{"formula": "La2Rh4Ga3Al", "sg": "P-4m2", "xc": "DFT-r2SCAN", "electric field gradient V_zz at La [×10²¹ V/m²]": -0.69, "quadrupole asymmetry parameter for lanthanum": 0.66, "magnitude of C_Q(La) [MHz]": 3.42, "highest NQR transition frequency for La [MHz]": 0.700, "electric field gradient V_zz at Al [×10²¹ V/m²]": -0.30, "quadrupole asymmetry parameter for aluminum": 0.00}
{"formula": "PbCuCmSe3", "sg": "Cmcm", "xc": "r2SCAN+rVV10", "convex hull distance ΔE_hull [meV/atom]": 13, "cohesive energy [eV/atom]": 4.37, "theoretical density [g/cc]": 8.52, "net magnetic moment [μB per formula unit]": 0.00, "heat of formation with spin-orbit effects included [eV/atom]": -1.071}
{"formula": "NiSn(SO4)2", "sg": "C2/m", "xc": "DFT-HSE06", "calculated minimum vertical gap between the valence and conduction bands [eV]": 5.07, "calculated band gap in the presence of spin-orbit coupling [eV]": 4.99}
{"formula": "Bi2MgZrO6", "sg": "R3", "xc": "DFT-r2SCAN", "single-axis rms displacement u_rms (Bi, 0 K) [Å]": 0.033, "single-axis rms displacement u_rms (Mg, 0 K) [Å]": 0.051, "single-axis rms displacement u_rms (Zr, 0 K) [Å]": 0.034, "single-axis rms displacement u_rms (O, 0 K) [Å]": 0.059}
{"formula": "KNa3WO5", "sg": "C2/m", "xc": "DFT-r2SCAN", "W a-axis RMS displacement at 298 K [Å]": 0.074, "rms displacement of W along the b axis at 298 K [Å]": 0.083, "u_rms,∥c(W, 298 K) [Å]": 0.079, "O a-axis RMS displacement at 298 K [Å]": 0.093, "rms displacement of O along the b axis at 298 K [Å]": 0.112, "u_rms,∥c(O, 298 K) [Å]": 0.109}
{"formula": "Mg2Ag5Al", "sg": "Pbam", "xc": "DFT-r2SCAN", "Ag 4d projected DOS at the Fermi level (states/eV per Ag atom)": 0.035, "Al 3p projected DOS at the Fermi level (states/eV per Al atom)": 0.44}
{"formula": "K2AgSbS4", "sg": "Pnn2", "case": "Ag on K's site, site 2a at 0 0 0, in the growth that favours it most", "xc": "r2SCAN+rVV10 with HSE06 band edges", "remark": "further charges may be stable", "formation energy in the 0 charge state with the Fermi level at the valence band maximum [eV]": 0.62, "formation energy in the -1 charge state with the Fermi level at the valence band maximum [eV]": 2.44, "formation energy in the -2 charge state with the Fermi level at the valence band maximum [eV]": 4.07}
{"formula": "CsMoO2(NO3)3", "sg": "C2", "xc": "DFT-r2SCAN", "B_0 [GPa]": 12}
{"formula": "LaScOTe2", "sg": "P4/nmm", "xc": "MACE-MPA-0 (machine-learned potential)", "VRH shear modulus G [GPa]": 26.64, "Young's modulus (Voigt–Reuss–Hill average) [GPa]": 67.99, "maximum phonon frequency at Γ (simulation cell) [cm-1]": 483.6, "polycrystalline Poisson's ratio ν (Hill average)": 0.276, "polycrystalline longitudinal elastic wave velocity v_l [km s⁻¹]": 3.845, "transverse wave speed c_T in a polycrystalline solid [km s⁻¹]": 2.139}
{"formula": "NiSn2", "sg": "Fm-3m", "xc": "DFT-r2SCAN", "density of electronic states g(E) within roughly 0.2 eV on either side of the Fermi level [states/eV per atom]": 0.361}
{"formula": "InGaAl4As6", "sg": "Pm", "case": "neutral Ga-on-As antisite (Ga(As)) (site 5 of 6), 24 atoms/cell", "xc": "r2SCAN+D4", "remark": "doubtful", "total spin magnetic moment of the cell [Bohr magnetons]": 0.222, "largest on-site spin moment [Bohr magnetons]": 0.034}
{"formula": "ordered Hf0.5Zr0.5O2", "sg": "Pc", "case": "Ta–Si complex (Ta(Hf)–Si(Hf)), alloy with ordered site occupancy", "xc": "PBE0", "binding energy (energy cost of separating the pair) for Si(Hf)⁺ + Ta(Hf)⁺ ⇌ (Si(Hf)-Ta(Hf))²⁺ [eV]": 0.14, "binding energy (energy cost of separating the pair) for Si(Hf)⁰ + Ta(Hf)⁺ ⇌ (Si(Hf)-Ta(Hf))⁺ [eV]": 0.39, "binding energy (energy cost of separating the pair) for Si(Hf)⁻ + Ta(Hf)⁰ ⇌ (Si(Hf)-Ta(Hf))⁻ [eV]": 0.34}